DFT results

crystal, space group, theory, result
RbLu₂TaO₆, P2₁/m, r2SCAN+rVV10, cell volume (20 atoms) 266.2 Å³
PdAu₃H, P4/nmm, DFT-r2SCAN, unit-cell volume (Z = 2) 142.5 Å³
rhombohedral LaOF, R-3m, DFT-PBEsol, unit cell volume (hexagonal axes) 279.3 Å³; number of atoms in the cell 18
MgAg₂Al, Fm-3m, PBEsol+D3(BJ), unit cell volume (Z = 4) 253.7 Å³